DFT results

## CrPtB [Cmcm]
r2SCAN results
nearest neighbours (B–B): 1.74 Å
nearest neighbours (Pt–B): 2.15 Å
nearest neighbours (Cr–B): 2.28 Å